Task: estimate the r²SCAN+D4 result for Cl2·2H2O [C2, #5].
Answer: cell volume V 222.9 Å³ and number of atoms in the cell 16